Simulation summary

r2SCAN+rVV10 gives ZnC₂H₆ (space group #14) a bulk modulus B of 11 GPa. DFT-r2SCAN predicts that InPS₄ (space group #82) has a crystallographic density Dx of 3.04 g cm⁻³, a signed distance to the hull of all other phases (positive above) of -7 meV atom⁻¹ and a cohesive energy per atom of 3.43 eV atom⁻¹. In experiments on InPS4 (I-4), the density is 3.16 g/cm³ (tetragonal). DFT-r2SCAN gives CrFe₅Al₂ (space group #139) a logarithmic volume derivative of the magnetic moment of 1.05 and a modulus of hydrostatic compression of 126 GPa. PBEsol+DMFT predicts that ScBi₃Ru₂O₉ (space group #12) has a maximum long-time d-shell magnetic moment in the paramagnetic phase of 0.684 Bohr magnetons, a largest instantaneous d-shell moment m_inst of 1.411 Bohr magnetons and a quasiparticle mass enhancement of 2.254. revTPSS predicts that Ca₃Mg₂Al₄Si₄P₂ (space group #12) has an atomic volume of 21.2 Å3/atom. r2SCAN + spin-orbit coupling predicts that ordered Mg₀.₅Hg₀.₅Se (space group #8) (remark: The undoped crystal's own electrons and holes change the coefficient by 10 μV/K or more up to 10¹⁸ per cm³ at 900 K, and the second set's often at heavier doping and lower temperature too. Those values hang on the gap, and on giving electrons and holes the same relaxation time. r2SCAN usually makes a gap too narrow. HSE06 gives these bands a gap of 1.43 eV) has a Seebeck coefficient S (undoped, DOS scattering, 600 K) of -835 μV K⁻¹ and a Seebeck coefficient S (undoped, DOS scattering, 900 K) of -549 μV K⁻¹. r2SCAN+rVV10 with HSE06 band edges gives the rutile cobalt(II) fluoride (100)/orthorhombic aluminum tantalate (010) interface a valence band offset (CoF₂ relative to AlTaO₄) of 0.20 eV and a conduction band offset (CoF₂ relative to AlTaO₄) of 0.18 eV. DFT-r2SCAN predicts that Zr₅Te₄ (space group #87) has a Bader volume averaged over Zr sites of 17.9 Å3 and a Bader volume averaged over Te sites of 34.9 Å3. r2SCAN+U+rVV10 predicts that Cs₃Mn₂Br₇ (space group #139) has a DOS effective mass md* of the conduction band of 0.45 mₑ, an electron effective density of states (Nc) at 300 K of 7.6e+18 cm^-3, a gap to the next-higher conduction band in the same spin channel of 0.14 eV, a hole effective mass of 4.0 mₑ, an effective hole mass for density of states calculations of 6.3 mₑ and an effective valence band density of states (300 K) of 4e+20 cm^-3. DFT-r2SCAN predicts that Rb10Au4Se (space group R-3m) has a Rb–Se nearest-neighbor distance of 3.46 Å and a Rb–Au nearest-neighbor distance of 3.55 Å. PET-OMAD-S (machine-learned potential) predicts that BaVAsO₆ (space group #149) has an atomic volume of 13.8 Å3/atom. DFT-r2SCAN predicts that Ti₁₆Ru₁₅Sb (space group #160) has an atomic volume of 14.7 Å3/atom.